Calculations on Cd4InO5 in No. 87 with GGA-PBEsol yield a net spin moment of 0.00 Bohr magnetons per atom.

With r2SCAN+U, we obtain for TlPu(CO3)2 in No. 15 a net spin moment of 0.00 Bohr magnetons per atom.

Calculations on CeScS3 in No. 63 with r²SCAN yield a net spin moment of 0.20 Bohr magnetons per atom.

With r²SCAN, we obtain for α-quartz-type BPO4 a net spin moment of 0.00 Bohr magnetons per atom.